{"compound": "GaP0.8125Sb0.1875/AlAs heterostructure, (110) orientation, at the in-plane lattice constant of AlAs", "method": "HSE06 with spin–orbit coupling", "CBO (AlAs − GaP0.8125Sb0.1875) [eV]": -0.092, "VBO (GaP0.8125Sb0.1875 − AlAs) [eV]": 0.588, "calculated band gap Eg of GaP0.8125Sb0.1875 [eV]": 1.497, "calculated band gap Eg of AlAs [eV]": 1.992}
{"compound": "In0.625Ga0.375P/In0.125Ga0.875As heterostructure, (001) orientation, at the in-plane lattice constant of GaAs", "method": "HSE06 with spin–orbit coupling", "CBO (In0.125Ga0.875As − In0.625Ga0.375P) [eV]": -0.187, "VBO (In0.625Ga0.375P − In0.125Ga0.875As) [eV]": -0.468, "calculated band gap Eg of In0.625Ga0.375P [eV]": 1.745, "calculated band gap Eg of In0.125Ga0.875As [eV]": 1.089}
{"compound": "AlAs0.375P0.625/AlAs heterostructure, (001) orientation, at the in-plane lattice constant of GaAs", "method": "HSE06 with spin–orbit coupling", "CBO (AlAs − AlAs0.375P0.625) [eV]": 0.279, "VBO (AlAs0.375P0.625 − AlAs) [eV]": -0.203, "calculated band gap Eg of AlAs0.375P0.625 [eV]": 1.895, "calculated band gap Eg of AlAs [eV]": 1.971}
{"compound": "ZnO/Mg0.0625Cd0.125Zn0.8125O heterostructure, (10−10) orientation, at the in-plane lattice constant of ZnO", "method": "HSE06 with spin–orbit coupling", "CBO (Mg0.0625Cd0.125Zn0.8125O − ZnO) [eV]": -0.193, "calculated band gap Eg of ZnO [eV]": 2.47, "calculated band gap Eg of Mg0.0625Cd0.125Zn0.8125O [eV]": 2.25}
{"compound": "Hg0.4375Cd0.5625S0.6875Se0.3125/InAs on InAs(110)", "method": "HSE06 with spin–orbit coupling", "remark": "this method failed a lab check: barrier for electrons", "CBO (InAs − Hg0.4375Cd0.5625S0.6875Se0.3125) [eV]": 0.058}
{"compound": "Ca0.5Pb0.5HfO3/SrZr0.75Hf0.25O3 on Ca0.5Pb0.5HfO3(001)", "method": "a dielectric-dependent hybrid with spin–orbit coupling", "remark": "this method failed a lab check: barrier for electrons", "CBO (SrZr0.75Hf0.25O3 − Ca0.5Pb0.5HfO3) [eV]": 0.150}
{"compound": "Cd0.875Mg0.125Se/CdSe0.6875Te0.3125 heterostructure, (110) orientation, at the in-plane lattice constant of CdSe0.6875Te0.3125", "method": "HSE06 with spin–orbit coupling", "CBO (CdSe0.6875Te0.3125 − Cd0.875Mg0.125Se) [eV]": 0.096, "VBO (Cd0.875Mg0.125Se − CdSe0.6875Te0.3125) [eV]": -0.380, "calculated band gap Eg of Cd0.875Mg0.125Se [eV]": 1.426, "calculated band gap Eg of CdSe0.6875Te0.3125 [eV]": 1.142}
{"compound": "PbHfO3/La0.5Y0.5InO3 heterostructure, (001) orientation, at the in-plane lattice constant of La0.5Y0.5InO3", "method": "a dielectric-dependent hybrid with spin–orbit coupling", "remark": "this method failed a lab check: barrier for electrons", "CBO (La0.5Y0.5InO3 − PbHfO3) [eV]": 0.605}
{"compound": "Si0.03125Ge0.96875/Si0.96875Ge0.03125 on Si0.25Ge0.75(001)", "method": "HSE06 with spin–orbit coupling", "CBO (Si0.96875Ge0.03125 − Si0.03125Ge0.96875) [eV]": -0.713, "VBO (Si0.03125Ge0.96875 − Si0.96875Ge0.03125) [eV]": 0.602, "calculated band gap Eg of Si0.03125Ge0.96875 [eV]": 0.739, "calculated band gap Eg of Si0.96875Ge0.03125 [eV]": 0.629}
{"compound": "Zn0.9375Cd0.0625S0.25Se0.75/Ge heterostructure, (110) orientation, at the in-plane lattice constant of Ge", "method": "HSE06 with spin–orbit coupling", "remark": "this method failed a lab check: barrier for electrons", "CBO (Ge − Zn0.9375Cd0.0625S0.25Se0.75) [eV]": 0.0158}
{"compound": "In0.1875Al0.8125As0.5625P0.4375/In0.1875Ga0.8125As heterostructure, (110) orientation, at the in-plane lattice constant of In0.1875Ga0.8125As", "method": "HSE06 with spin–orbit coupling", "CBO (In0.1875Ga0.8125As − In0.1875Al0.8125As0.5625P0.4375) [eV]": -0.404, "VBO (In0.1875Al0.8125As0.5625P0.4375 − In0.1875Ga0.8125As) [eV]": -0.584, "calculated band gap Eg of In0.1875Al0.8125As0.5625P0.4375 [eV]": 1.968, "calculated band gap Eg of In0.1875Ga0.8125As [eV]": 0.980}
{"compound": "InAs0.9375Sb0.0625/Al0.625Ga0.375Sb heterostructure, (001) orientation, at the in-plane lattice constant of GaSb", "method": "HSE06 with spin–orbit coupling", "CBO (Al0.625Ga0.375Sb − InAs0.9375Sb0.0625) [eV]": 1.39, "VBO (InAs0.9375Sb0.0625 − Al0.625Ga0.375Sb) [eV]": -0.294, "calculated band gap Eg of InAs0.9375Sb0.0625 [eV]": 0.208, "calculated band gap Eg of Al0.625Ga0.375Sb [eV]": 1.30}
{"compound": "MgS0.125Se0.5625Te0.3125/Zn0.125Cd0.875S0.625Se0.375 on CdS0.5625Se0.4375(110)", "method": "HSE06 with spin–orbit coupling", "CBO (Zn0.125Cd0.875S0.625Se0.375 − MgS0.125Se0.5625Te0.3125) [eV]": -1.248, "VBO (MgS0.125Se0.5625Te0.3125 − Zn0.125Cd0.875S0.625Se0.375) [eV]": 0.162, "calculated band gap Eg of MgS0.125Se0.5625Te0.3125 [eV]": 2.827, "calculated band gap Eg of Zn0.125Cd0.875S0.625Se0.375 [eV]": 1.742}
{"compound": "Ba0.5Sr0.5TiO3/BaHf0.25Ti0.75O3 heterostructure, (001) orientation, at the in-plane lattice constant of Ba0.5Sr0.5TiO3", "method": "a dielectric-dependent hybrid with spin–orbit coupling", "remark": "this method failed a lab check: barrier for electrons", "CBO (BaHf0.25Ti0.75O3 − Ba0.5Sr0.5TiO3) [eV]": -0.093}
{"compound": "In0.75Al0.25As/InAs0.375P0.625 heterostructure, (001) orientation, at the in-plane lattice constant of InP", "method": "HSE06 with spin–orbit coupling", "CBO (InAs0.375P0.625 − In0.75Al0.25As) [eV]": -0.0556, "VBO (In0.75Al0.25As − InAs0.375P0.625) [eV]": 0.133, "calculated band gap Eg of In0.75Al0.25As [eV]": 0.878, "calculated band gap Eg of InAs0.375P0.625 [eV]": 0.956}
{"compound": "β-AlIn0.25Ga0.75O3/β-Ga2O3 heterostructure, (−201) orientation, at the in-plane lattice constant of β-AlIn0.25Ga0.75O3", "method": "a dielectric-dependent hybrid with spin–orbit coupling", "CBO (β-Ga2O3 − β-AlIn0.25Ga0.75O3) [eV]": -0.644, "calculated band gap Eg of β-AlIn0.25Ga0.75O3 [eV]": 5.769, "calculated band gap Eg of β-Ga2O3 [eV]": 5.101}